Computed values

monoclinic Al2InBiS6 (C2/c, No. 15)
functional: r2SCAN shifted to the HSE06 gap
long-wavelength limit of the optical refractive index n_∞: 2.58
high-frequency dielectric constant: 6.66
n at 589 nm: 2.79
long-wavelength refractive-index anisotropy: 0.084
Δn(589 nm): 0.122
direct optical absorption onset E_onset at 1 μm⁻¹: 2.64 eV

Cmcm VB(010) on P63/mmc AuSn(10-11), fit 3
functional: r2SCAN+rVV10
interface separation energy: 3.50 J m-2
shortest nearest-neighbour distance across the interface: 2.61 angstrom
Φ(VB) − Φ(AuSn): -0.277 eV